DFT results

| crystal | space group | case | method | remark | net moment [μB per atom] |
|---|---|---|---|---|---|
| NiCu | Pm-3m | on the lattice of PdCu | OFR2 | - | 0.11 |
| Rb2MnGeS4 | I-42m | - | r²SCAN | - | 0.00 |
| Zr3Au5 | P4/mmm, tetragonal | - | r²SCAN | - | 0.04 |
| CoAl2 | Fm-3m | - | GGA-PBEsol | - | 0.00 |
| CaPt4Ga2 | P42/mnm, tetragonal | - | r²SCAN | - | 0.00 |
| Fe2Ga2S5 | P-3m1, trigonal | 2D form, 1-layer slab | r²SCAN | not the ground state | 0.89 |
| Ru2CoNi2Al3 | R3m, rhombohedral | uniaxially strained by +3% along [1-100] | GGA-PBEsol | - | 0.30 |
| FrFe2F6 | I41/amd, tetragonal | - | r2SCAN+U | - | 0.00 |
| Hf3B4 | Immm, orthorhombic | - | vdW-DF3-opt2 | - | 0.00 |
| Au2SnTe2S | Cmc21 | - | r2SCAN+rVV10 | - | 0.00 |
| Zn4MnO5 | I-4, tetragonal | - | r2SCAN+U | the magnetic order is undecided | 0.50 |
| TiVCu | P4/nmm, tetragonal | - | r²SCAN | - | 0.00 |
| Rh6CuNiAl4 | I4/mmm, tetragonal | - | rev-vdW-DF2 | - | 0.14 |
| Hf7Ti2Hg6 | P-3c1 | - | r²SCAN | the magnetic order is undecided | 0.00 |
| Ca2BiPtO6 | P21/c, monoclinic | - | r²SCAN | - | 0.10 |
| Rb5Te2Cl2 | Cmce, orthorhombic | - | r2SCAN+rVV10 | - | 0.11 |
| Ag2BeSiTe4 | I-4, tetragonal | - | HSEsol | - | 0.00 |
| MnFe5Al6 | Cmmm, orthorhombic | - | r²SCAN | - | 0.04 |
| Na2ScIrO6 | I4/m | - | r²SCAN | - | 0.00 |
| Ba3Mn2O8 | R-3m, rhombohedral | - | MS0 | - | 0.31 |
| CuCl2 | - | 2D form, uniaxially strained in-plane by +2.4%, normal to a shortest lattice vector | HSE03 | - | 0.33 |
| Y4UPd15 | P4/mmm | - | r²SCAN | the magnetic order is undecided | 0.10 |
| Cr2Fe5 | I4/mmm, tetragonal | - | r²SCAN | - | 0.00 |
| Cs3Ag2PuCl8 | C2/m | - | r2SCAN+U | - | 0.36 |
| Sc2VC3 | Pbam, orthorhombic | - | r²SCAN | - | 0.00 |
| Y2Ni3RuP4 | P-4m2, tetragonal | - | r²SCAN | - | 0.05 |
| CaPb2O2Br2 | Pnma, orthorhombic | - | r2SCAN+rVV10 | - | 0.00 |
| KCu3Mg2Ru2O12 | Pn-3, cubic | - | r2SCAN+U | - | 0.00 |
| MnTi4Te8 | R-3m | - | r2SCAN+rVV10 | - | 0.53 |
| TiAu2 | I4/mmm, tetragonal | biaxially strained by +1.2% in the (100) plane | r²SCAN | - | 0.19 |
| Fe2AgGe | P-3, trigonal | - | r²SCAN | the magnetic order is undecided | 1.20 |
| MoSn3Se8 | - | 2D form | PBEsol+SOC | not the ground state | 0.07 |